Calculated properties

PET-OMat-S (machine-learned potential) predicts that HfNNb [P4/nmm] has a formation energy of -1.16 eV per atom.

DFT-r2SCAN predicts that Ag2MgSr8 [C2/m] has a formation energy of -0.06 eV per atom.

r2SCAN+U and HSE06 predicts that GeNiO6Ta [P42nm] has an ωLO,max of 833 cm^-1.

WC gives PdSe2Sn [R-3m] a lowest zone-center optical phonon frequency (negative if imaginary) of 91.19 cm^-1.

DFT-r2SCAN gives LaMg3Zn3 [P63/m] a 5d orbital population per La atom (occupied states) of 3.4, an occupied La 5d band centre relative to EF of -2.13 eV, a 4f orbital population per La atom (occupied states) of 0.2, an occupied La 4f band centre relative to EF of -1.29 eV, a 3d orbital population per Zn atom (occupied states) of 10 and an occupied Zn 3d band centre relative to EF of -7.54 eV.

DFT-HSE06 gives F6HfLiTl [P312] a lowest zone-center optical phonon frequency (negative if imaginary) of 41.20 cm^-1.

optB86b-vdW predicts that MgSn5Te6 [C2/m] (remark: doubtful: the gap is so narrow that the bands may be crossed or inverted) has a calculated smallest valence-to-conduction band gap at the same k-point of 0.284 eV.

DFT-PBEsol gives Fe2GaMoN [P4/mmm] a lowest zone-center optical phonon frequency (negative if imaginary) of 84.46 cm^-1.

DFT-r2SCAN predicts that Np3S5 [Pnma] has a Nv at room temperature of 1.2e+20 cm^-3, a VB1–VB2 splitting in the spin channel of the VBM of 0.00 eV and a splitting between the highest spin-up and highest spin-down valence states of 0.99 eV.

DFT-HSE06 predicts that CInNi3 [Pm-3m] (remark: without LO-TO splitting) has a maximum zone-center phonon frequency (no LO-TO splitting) of 524 cm^-1.

DFT-r2SCAN gives Au2Ca3Sn3 [Cmcm] an intensity reflection coefficient at 450 nm of 54 %, an intensity reflection coefficient at 550 nm of 51 %, an intensity reflection coefficient at 633 nm of 50 % and an intensity reflection coefficient at 650 nm of 50 %.

DFT-r2SCAN gives Dy3O7Ta [C2221] (at a temperature of 300 K) a κL of 2.6 W/m-K, an isotopically pure lattice thermal conductivity of 2.6 W/m-K, a lattice thermal conductivity including grain-boundary scattering (100 nm grains) of 2.0 W/m-K, a phonon thermal diffusivity Dph of 1.0 mm²/s, a volumetric heat capacity at constant volume of 2.48 MJ/(m³ K) and a heat-capacity-weighted mean anharmonic linewidth relative to frequency (%) of 3.7.

DFT-PBEsol gives Ba4Po3S [Pm-3m] a lowest zone-center optical phonon frequency (negative if imaginary) of -46.32 cm^-1, a one-third of the trace of the high-frequency dielectric tensor of 6.650, a static refractive index n(0) averaged over directions of 2.579 and a Δn (ne − no) of 0.000.

r2SCAN+SOC gives CoCr2Ni [Pmmm] a spin magnetization of 0.31 T.

r2SCAN with HSE06 band edges gives P vacancy in YPS [Pnma] an ε(+/0) − Ev of 0.32 eV, an Ec − ε(+/0) of 0.58 eV, an ε(0/-) − Ev of 0.45 eV and an Ec − ε(0/-) of 0.45 eV.

r2SCAN+rVV10 predicts that a hexagonal Mg(10-10)/hexagonal Zr(10-10) junction, coincidence cell 2 has a W_sep of 2.15 J/m2, a closest atomic contact across the interface of 2.90 Å and a CPD of -0.269 eV.

DFT-r2SCAN gives CuIn2S4 [I-4] (at a temperature of 300 K) a frequency ω at which the normalized cumulative κL reaches 50% of 36 cm^-1 and a frequency ω at which the normalized cumulative κL reaches 90% of 63 cm^-1.

DFT-r2SCAN gives ordered Ba0.5Sr0.5ZnOSe [P3m1] a bulk modulus K of 59 GPa.

DFT-PBEsol gives Ti3Nb3C4 [P3m1] an average DOS within approximately ±0.2 eV of the Fermi level of 0.584 states/eV per atom.

DFT-r2SCAN gives AlNi2PrSi2 [Cmmm] a formation energy of -0.65 eV per atom.

DFT-r2SCAN gives As7Ce2Cu9Mn3 [P-6] a d(log moment)/d(log volume) of 0.33.

DFT-r2SCAN gives AlGa2Mg [Pnma] a density of states at the Fermi level of 0.30 per eV per atom.

r2SCAN+rVV10 gives Cu(111) on Pd2Si(0001) (Fe2P structure) a W_sep of 2.97 J/m2, an adhesion energy Wad (capped at twice the metal's surface energy) of 2.97 J/m2, an angle of contact of 53 deg and an interface distance d_int of 1.97 Å.

DFT-HSE06 gives Al2GaNi4Y [R-3m] an elastic stiffness c33 of 167.5 GPa, an elastic stiffness c44 of 62.40 GPa, a Poisson's ratio νH in the Hill approximation of 0.278, a polycrystalline longitudinal elastic wave velocity vl of 5.698 km/s, a polycrystalline shear wave velocity of 3.160 km/s and a Debye temperature from elastic constants of 431.1 K.